Simulation summary

Task: estimate the DFT (r2SCAN) result for the (10-13) face of Nb4W2Mo3 [P-3m1].
Answer: work function 3.89 eV

Q: What does HSE06 + SOC give for electron carriers in ordered Hf0.75Zr0.25O2 [P1]?
A: The Seebeck coefficient at 300 K (doping 1e+18 per cm³) is -647 μV/K, the Seebeck coefficient at 300 K (doping 1e+19 per cm³) is -450 μV/K, the Seebeck coefficient at 300 K (doping 1e+20 per cm³) is -262 μV/K and the Seebeck coefficient at 300 K (doping 1e+21 per cm³) is -111 μV/K.